First-principles data

[r2SCAN meta-GGA] BiBaN3 (Pm-3m, cubic): heat of formation = 0.82 eV per atom